Computed values

Crystal, System, Method, Remark, Result
Pt3Ge(112)/MoO3(100), -, r2SCAN+rVV10 with HSE06 band edges, this method failed a lab check: a barrier's change between two metals on one substrate, Schottky barrier height for electrons 0.260 eV; Schottky barrier height for holes 2.94 eV
"substitutional Ga on the Si site at the CoSi2(001)/Si(001) interface, sevenfold structure", areal density 1.69 × 10¹⁴ cm⁻², HSE06, another sort of site lies lower; a nearly equal site gives another shift; an idealized interface; the same calculation in r2SCAN failed its lab check, "Schottky barrier height for electrons 0.91 eV; Schottky barrier height to p-type material, φBp 0.24 eV"